| Crystal | Space group | Method | Mean on site force constant (La) [N/m] | Mean on site force constant (Pd) [N/m] | Mean on site force constant (O) [N/m] |
|---|---|---|---|---|---|
| Pd$_2$La$_2$O$_7$ | No. 227 | DFT-r2SCAN | 212 | 457 | 179 |